DFT results

layered double perovskite La2CuSnO6, evaluated at temperature T = 300 K | r2SCAN | lattice thermal conductivity: 2.8 W/(m K) | isotopically pure lattice thermal conductivity: 2.8 W/(m K) | lattice thermal conductivity in 100 nm grains: 2.1 W/(m K) | lattice thermal diffusivity: 1.1 mm²/s | isochoric heat capacity: 2.61 MJ/(m³ K) | heat capacity weighted anharmonic linewidth percent of frequency: 2.8
Sb2Te2Se in R3m, No. 160 | HSE06 | electronic permittivity: 29.4 | refractive index: 5.42 | birefringence: 1.489 | reflectance below the gap: 0.474 | electronic polarisability: 33.2 Å³ per formula unit
Ti2ScN in R-3m, on the lattice of Ti2GaN | PBEsol+SOC | density of states within about 0.2 eV of the Fermi level: 0.953 states/eV per atom
VRh5 in Cmmm, No. 65 | r2SCAN | permittivity at 633 nm (ε1): -29 | permittivity at 633 nm (ε2): 48
ScInTe3 in Cmc2_1, No. 36, orbitals: In Sc Te | r²SCAN+rVV10 | exfoliation energy: 16.5 meV/Å² | share of In s at the top of a free layer's filled states: 0.00 % | share of In p at the top of a free layer's filled states: 1 % | share of Sc s at the top of a free layer's filled states: 0.00 % | share of Sc d at the top of a free layer's filled states: 0.00 % | share of Te s at the top of a free layer's filled states: 0.00 %
ScPd2In3 in Pmc2_1, No. 26 | r2SCAN | nearest neighbours (Pd–In): 2.68 Å | nearest neighbours (Sc–Pd): 2.80 Å
WRu8 in I4/mmm, No. 139 | MACE-MPA-0 (machine-learned potential) | volume: 14.3 Å³/atom
a-Si23Se77 (at.%) | r²SCAN+rVV10 (remark: a learned potential made the glass; this method failed its lab check; its conductivities tend to be low) | Allen-Feldman thermal conductivity (100 K): 0.118 W/(m K) | Allen-Feldman thermal conductivity (150 K): 0.128 W/(m K) | Allen-Feldman thermal conductivity (200 K): 0.134 W/(m K) | Allen-Feldman thermal conductivity (250 K): 0.137 W/(m K) | Allen-Feldman thermal conductivity (400 K): 0.142 W/(m K) | Allen-Feldman thermal conductivity (500 K): 0.143 W/(m K)